[r2SCAN+rVV10] SrCaPtAl (R3m): real part of the dielectric function at 633 nm = -6.9, ε2 at 633 nm = 7.3
[DFT (r2SCAN)] MgCu8In3 (P3m1): real part of the dielectric function at 633 nm = -21, ε2 at 633 nm = 31
[DFT (r2SCAN)] Cu6Au5Si (Immm): real part of the dielectric function at 633 nm = -13, ε2 at 633 nm = 9.5
[DFT (r2SCAN)] SrCa2Au4 (Immm): real part of the dielectric function at 633 nm = -5.0, ε2 at 633 nm = 14
[DFT (r2SCAN)] CuPt4Se8 (F-43m): real part of the dielectric function at 633 nm = 11, ε2 at 633 nm = 13
[r2SCAN+rVV10] Ba5Zn3 (P4/mmm): real part of the dielectric function at 633 nm = -5.2, ε2 at 633 nm = 9.4
[DFT (r2SCAN)] CaMg4Zn2 (R-3m): real part of the dielectric function at 633 nm = -19, ε2 at 633 nm = 16
[DFT (r2SCAN)] NbCuSn (Pnma): real part of the dielectric function at 633 nm = 5.0, ε2 at 633 nm = 21
[DFT (r2SCAN)] Y6AuZn5 (Cmmm): real part of the dielectric function at 633 nm = 1.2, ε2 at 633 nm = 16
[DFT (r2SCAN)] Sr4YTi3O12 (Im-3m): real part of the dielectric function at 633 nm = 4.2, ε2 at 633 nm = 0.19
[DFT (r2SCAN)] CaYNi8C2 (P6/mmm): real part of the dielectric function at 633 nm = -2.0, ε2 at 633 nm = 22
[DFT (r2SCAN)] Y8CSe3S3 (R-3m): real part of the dielectric function at 633 nm = -4.4, ε2 at 633 nm = 6.9
[DFT (r2SCAN)] LaAgAuIn (F-43m): real part of the dielectric function at 633 nm = -10, ε2 at 633 nm = 10
[DFT (r2SCAN)] magnesium germanide (P-62m): real part of the dielectric function at 633 nm = 23, ε2 at 633 nm = 28
[DFT (r2SCAN)] LaYAl2 (Amm2): real part of the dielectric function at 633 nm = 1.7, ε2 at 633 nm = 16
[DFT (r2SCAN)] Ba3Pt4In2Ga2 (P-3m1): real part of the dielectric function at 633 nm = -3.7, ε2 at 633 nm = 15
[DFT (r2SCAN)] SrAgGa6 (P4/mmm): real part of the dielectric function at 633 nm = -4.5, ε2 at 633 nm = 21
[DFT (r2SCAN)] Sc2MgAg (P4/mmm): real part of the dielectric function at 633 nm = -3.1, ε2 at 633 nm = 13
[DFT (r2SCAN)] Sr2Ag3AuGa4 (P-4m2): real part of the dielectric function at 633 nm = -15, ε2 at 633 nm = 12
[DFT (r2SCAN)] MgMn2AuN (P4/mmm): real part of the dielectric function at 633 nm = -0.27, ε2 at 633 nm = 12
[DFT (r2SCAN)] Sc2PdGa (P4/mmm): real part of the dielectric function at 633 nm = -0.92, ε2 at 633 nm = 12
[DFT (r2SCAN)] DyCuIn (P-62m): real part of the dielectric function at 633 nm = 0.24, ε2 at 633 nm = 16
[r2SCAN+rVV10] LaRhBr (R-3m): real part of the dielectric function at 633 nm = -0.05, ε2 at 633 nm = 26
[DFT (r2SCAN)] Pt5Cu7 (C222): real part of the dielectric function at 633 nm = -14, ε2 at 633 nm = 22
[DFT (r2SCAN)] Cu3Ag4 (I4/mmm): real part of the dielectric function at 633 nm = -13, ε2 at 633 nm = 3.0
[DFT (r2SCAN)] LaRh4In (F-43m): real part of the dielectric function at 633 nm = -7.5, ε2 at 633 nm = 26
[DFT (r2SCAN)] Hf4BN3 (Pm-3m): real part of the dielectric function at 633 nm = -3.2, ε2 at 633 nm = 12
[DFT (r2SCAN)] Ba2PdCmO6 (Fm-3m): real part of the dielectric function at 633 nm = 2.3, ε2 at 633 nm = 2.1
[DFT (r2SCAN)] La3In2Ga4 (C2/m): real part of the dielectric function at 633 nm = 4.1, ε2 at 633 nm = 16
[DFT (r2SCAN)] TiNb4Mo (P-3m1): real part of the dielectric function at 633 nm = -3.8, ε2 at 633 nm = 18
[DFT (r2SCAN)] Ti4Ru (R-3m): real part of the dielectric function at 633 nm = 7.8, ε2 at 633 nm = 29
[DFT (r2SCAN)] LaNiCu (C2/m): real part of the dielectric function at 633 nm = -1.1, ε2 at 633 nm = 21